Calculated properties

When barium replacing rubidium (BaRb) in RbBeCl3 (rubidium beryllium chloride) in C2/m (1 in 6) is calculated with r2SCAN+D4, the substitution energy is 1.31 eV. We ran MACE-MPA-0 (machine-learned potential) on bromine replacing sulfur (BrS) in Ag2HgSnS2Se2 in C2 (1 in 8) and found that its substitution energy is -0.49 eV. When lithium replacing iridium (LiIr) in Cr3Ir intermetallic in Pm-3n (1 in 8) is calculated with HSE06, the substitution energy is 1.67 eV. When boron replacing nitrogen (BN) in ZrTa2N (zirconium tantalum nitride) in P4/nmm (1 in 8) is calculated with MACE-MPA-0 (machine-learned potential), the substitution energy is 2.04 eV. We ran PBEsol on silicon replacing germanium (SiGe) in ZnInGeN3 in P2_1 (1 in 6) and found that its substitution energy is -2.26 eV. When silicon replacing bismuth (SiBi) in Na2InBiI6 (sodium indium bismuth iodide) in R3 (1 in 4) is calculated with r2SCAN (remark: doubtful), the substitution energy is 1.77 eV. We ran HSE06 on tin replacing bismuth (SnBi) (site 4 of 4) in Bi8Te3 (bismuth telluride) in C2/m (1 in 24) (remark: doubtful: it includes the strain energy of another functional's geometry) and found that its substitution energy is 0.35 eV. We ran OFR2 on bismuth replacing copper (BiCu) in chalcopyrite copper gallium telluride (1 in 8) (remark: doubtful: it includes the strain energy of another functional's geometry) and found that its substitution energy is 2.82 eV. We ran HSE06 on Fe substituting for Al in tau-MnAl in P4/mmm (1 in 16) (remark: doubtful: it includes the strain energy of another functional's geometry) and found that its substitution energy is 0.36 eV. When tin replacing germanium (SnGe) in BaAl2Ge2 (barium aluminum germanide) in I4/mmm (1 in 10) is calculated with optB88-vdW (remark: doubtful: it includes the strain energy of another functional's geometry), the substitution energy is 0.46 eV. We ran PBEsol on lead replacing tin (PbSn) in L12 Ni3Sn (1 in 8) and found that its substitution energy is 1.37 eV. We ran r2SCAN+rVV10 on selenium replacing tellurium (SeTe) (site 2 of 6) in BiSb2GaTe6 in P1 (1 in 18) (remark: doubtful: the cells may differ in a second way, such as a distortion that only some of them made, so their differences needn't come from the stated change) and found that its substitution energy is -0.73 eV. When chlorine replacing selenium (ClSe) in CdHg2S2Se in Cmc2_1 (1 in 6) is calculated with PBEsol+D3(BJ) (remark: doubtful: it includes the strain energy of another functional's geometry), the substitution energy is -0.09 eV. When lead replacing aluminum (PbAl) in Ru2CoCu4Al intermetallic in R3m (1 in 4) is calculated with PBEsol, the substitution energy is 2.45 eV. When Te substituting for Se in Sc4Sb3Se in Pmm2 (1 in 4) is calculated with r2SCAN, the substitution energy is 0.67 eV. We ran r2SCAN+SOC on Ag substituting for Nb (5-fold site) in γ-Nb4N3 in I4/mmm (1 in 20) and found that its substitution energy is 3.25 eV. When manganese replacing copper (MnCu) (next to 10 Cu and 2 In) in Cu7In intermetallic in Fm-3m (1 in 28) is calculated with PBEsol, the substitution energy is 0.58 eV. We ran optB88-vdW on zinc replacing silver (ZnAg) (11-fold site) in Au2Ag7 intermetallic in P-62m (1 in 21) (remark: doubtful: it includes the strain energy of another functional's geometry) and found that its substitution energy is -0.41 eV. We ran PBEsol on magnesium replacing germanium (MgGe) in Y5Ge3 (yttrium germanide) in P6_3/mcm (1 in 12) and found that its substitution energy is 3.10 eV. We ran rSCAN on Pb substituting for Bi in Na2YBiTe4 in P2/m (1 in 4) (remark: doubtful: it includes the strain energy of another functional's geometry) and found that its substitution energy is 0.36 eV. We ran WC on cadmium replacing indium (CdIn) (next to 2 As and 2 Sb) in In3Al3As4Sb2 in P2 (1 in 6) (remark: doubtful: it includes the strain energy of another functional's geometry) and found that its substitution energy is 0.63 eV. When silver replacing titanium (AgTi) in Ti3Pt intermetallic in Pm-3n (1 in 24) is calculated with PBEsol, the substitution energy is 0.90 eV. We ran PET-OMAD-S (machine-learned potential) on Al substituting for Ga in Ba2Pt5Ga4 in Fmmm (1 in 12) and found that its substitution energy is -0.28 eV. When nitrogen replacing oxygen (NO) (site 4 of 5) in ScAlTiO5 (scandium aluminum titanium oxide) in Cmc2_1 (1 in 30) is calculated with SevenNet-0 (machine-learned potential), the substitution energy is 4.67 eV.